Computed values

r2SCAN+rVV10 gives monoclinic C6H18Si2Te (No. 15) a unit cell volume (Z = 4) of 1158 Å³.
GGA-PBE predicts that orthorhombic V3WSi8 (No. 71) has a unit cell volume of 313.6 Å³ and a number of atoms in the cell of 24.
PET-OMat-S (machine-learned potential) gives rhombohedral GeSi4 (No. 160) a unit cell volume (hexagonal axes) of 629.6 Å³, a number of formula units Z of 6 and a volume per atom of 20.99 Å³.
r2SCAN+rVV10 predicts that rhombohedral Tl2ScSbSe4 (No. 166) has a unit cell volume (hexagonal axes, 24 atoms) of 649.7 Å³.
GGA-PBE gives monoclinic MnS2 (manganese disulfide) (No. 14) a unit cell volume of 164.3 Å³, a number of atoms in the cell of 12 and a volume per atom of 13.69 Å³.
PET-OMat-S+D3(BJ) (machine-learned potential) gives Rb3K2LiSb2 (R-3m) a unit cell volume (hexagonal axes) of 914.4 Å³ and a number of formula units Z of 3.
PET-MAD-S 1.6 (machine-learned potential) gives monoclinic MgIn2Se2Te2 (No. 5) a unit cell volume (Z = 2) of 453.9 Å³.
MACE-MPA-0 (machine-learned potential) gives HfCrAg (P4/nmm) a unit cell volume (Z = 2) of 102.7 Å³.
r2SCAN+rVV10 gives K4Ba2SnP4 (Cc) a unit cell volume of 1421 Å³ and a number of formula units Z of 4.
GGA-PBE gives orthorhombic TaOSe (No. 65) a unit cell volume (Z = 4) of 201.5 Å³.
PBE+D3(BJ) predicts that NbVW2S7Se (Pm) has a unit cell volume (12 atoms) of 212.8 Å³.
r²SCAN gives monoclinic FeNiGe2P6 (No. 5) a unit cell volume of 313.6 Å³, a number of formula units Z of 2 and a volume per atom of 15.68 Å³.